DFT results

Crystal & Symmetry & Theory & Remark & Result & experimental value \\
\hline
diamond (C) containing 10^19 Be atoms/cm³, synthesized in 10^−1 bar of hydrogen at 1100 °C and subsequently heat-treated at 600 °C & - & VASP (PBEsol) & hydrogen from H2 or its compound with the anion, whichever gives it the lower chemical potential & supersaturation 3.49 eV & - \\
LiMnP & P4/nmm & r²SCAN+rVV10 & - & density 3.19 g/cm³; cohesive energy 3.44 eV/atom & density 3.05 g/cm³ (LiMnP type, measured density) \\